[r²SCAN] Al4AsSb3 (space group P-4m2), +2% strain along the [100] axis, no transverse cell relaxation: strain energy E_s = 3.792 meV atom⁻¹, axial stress under uniaxial loading (tensile positive) = 2.151 GPa
[WC] Li7TaO6 (space group R3), uniaxial strain ε = -2.4% along [0001]: strain energy E_s = 2.266 meV atom⁻¹, axial stress under uniaxial loading (tensile positive) = -3.131 GPa
[GGA-PBEsol] BaB2PbO6 (space group R-3), ε_biax = +1% in the (10-10) plane: strain energy E_s = 1.144 meV atom⁻¹, avg. in-plane stress (+ = tension) = 1.346 GPa
[PET-OMAD-S+D3(BJ) (machine-learned potential)] Ga7AlAs2Sb6 (space group Pm), +2.4% equibiaxial strain in (001), other strain components zero: strain energy E_s = 11.19 meV atom⁻¹, avg. in-plane stress (+ = tension) = 2.704 GPa
[r²SCAN] LiInSSe (space group I212121), uniaxial strain ε = -1.5% along [100]: strain energy E_s = 0.413 meV atom⁻¹, axial stress under uniaxial loading (tensile positive) = -0.353 GPa
[r²SCAN] MgZrTeO6 (space group P312), ε_biax = +1% in the (11-20) plane: strain energy E_s = 1.362 meV atom⁻¹, avg. in-plane stress (+ = tension) = 1.768 GPa
[PET-OMAD-S+D3(BJ) (machine-learned potential)] InS (space group R-3m), ε_biax = -1% in the (0001) plane: strain energy E_s = 1.594 meV atom⁻¹, avg. in-plane stress (+ = tension) = -1.029 GPa
[CHGNet 0.3.0+D3(BJ) (machine-learned potential)] SrSnO3 (space group Cmcm), +1.6% strain along the [100] axis, no transverse cell relaxation: strain energy E_s = 2.297 meV atom⁻¹, axial stress under uniaxial loading (tensile positive) = 3.485 GPa
[PET-OMAD-S (machine-learned potential)] CdZn5SSe5 (space group Cm), +1.2% shear, axes [001] and [010]: strain energy E_s = 0.244 meV atom⁻¹, σ_shear = 0.278 GPa
[GGA-PBEsol] SnGe4C (space group I-4m2), ε_biax = +0.75% in the (001) plane: strain energy E_s = 0.611 meV atom⁻¹, avg. in-plane stress (+ = tension) = 0.822 GPa
[PET-OMat-S+D3(BJ) (machine-learned potential)] Sb2Se2Te (space group R-3m), -2% uniaxial strain along [0001]: strain energy E_s = 0.789 meV atom⁻¹, axial stress under uniaxial loading (tensile positive) = -0.439 GPa
[GGA-PBEsol] MgCd2Hg2Te5 (space group I-4m2), uniaxial strain ε = -2% along [001]: strain energy E_s = 0.916 meV atom⁻¹, axial stress under uniaxial loading (tensile positive) = -0.410 GPa
[GGA-PBEsol] TlSe-type InGaTe2 (space group I4/mcm), +3% strain along the [100] axis, no transverse cell relaxation: strain energy E_s = 3.187 meV atom⁻¹, axial stress under uniaxial loading (tensile positive) = 1.210 GPa
[PET-OMat-S (machine-learned potential)] AgCd2InS4 (space group I-42m), -4.5% equibiaxial strain in (001), other strain components zero: strain energy E_s = 40.59 meV atom⁻¹, avg. in-plane stress (+ = tension) = -6.238 GPa
[PET-OMAD-S (machine-learned potential)] D022 VNi3, ε_biax = -1.5% in the (001) plane: strain energy E_s = 5.142 meV atom⁻¹, avg. in-plane stress (+ = tension) = -5.259 GPa
[PET-OMAD-S (machine-learned potential)] In2W3O12 (space group Pbcn), ε_biax = -1.5% in the (001) plane: strain energy E_s = 1.456 meV atom⁻¹, avg. in-plane stress (+ = tension) = -0.775 GPa
[PET-OMat-S (machine-learned potential)] hexagonal Fe3Ge, uniaxial strain ε = -1.2% along [0001]: strain energy E_s = 1.178 meV atom⁻¹, axial stress under uniaxial loading (tensile positive) = -2.670 GPa
[PET-OMat-S (machine-learned potential)] InAu2Sb (space group R-3m), +2.4% strain along the [1-100] axis, no transverse cell relaxation (remark: doubtful: it relaxed to a cell whose proportions differ from the given one's by over 8%): strain energy E_s = 3.030 meV atom⁻¹, axial stress under uniaxial loading (tensile positive) = 1.623 GPa
[LDA] β-SiC, +0.75% shear, axes [110] and [001]: strain energy E_s = 0.455 meV atom⁻¹, σ_shear = 1.883 GPa
[PET-OMat-S (machine-learned potential)] InGaAl2N4 (space group I-42m), ε_biax = +1.2% in the (001) plane: strain energy E_s = 2.564 meV atom⁻¹, avg. in-plane stress (+ = tension) = 2.799 GPa
[GGA-PBEsol] MgZnHg2Te4 (space group I-42m), +3% equibiaxial strain in (001), other strain components zero: strain energy E_s = 15.48 meV atom⁻¹, avg. in-plane stress (+ = tension) = 2.409 GPa
[MACE-MPA-0 (machine-learned potential)] FePt6Ni (space group P4/mmm), ε_biax = +1.5% in the (001) plane: strain energy E_s = 5.305 meV atom⁻¹, avg. in-plane stress (+ = tension) = 3.663 GPa
[r2SCAN+D3(BJ)] As2SSe2 (space group R-3m), ε_biax = -3% in the (0001) plane: strain energy E_s = 19.08 meV atom⁻¹, avg. in-plane stress (+ = tension) = -4.827 GPa
[PET-OMat-S (machine-learned potential)] Rb2K2ZnP2 (space group R-3m), uniaxial strain ε = +3.6% along [1-100]: strain energy E_s = 2.752 meV atom⁻¹, axial stress under uniaxial loading (tensile positive) = 0.628 GPa